Computed values

* MoSe2, doped with 10^19.3 cm⁻³ Nb, grown at 1100 °C with anion share 0.75: r²SCAN (remark: in holes, at the solubility limit) log10 of the maximum achievable doping in cm⁻³ 21.01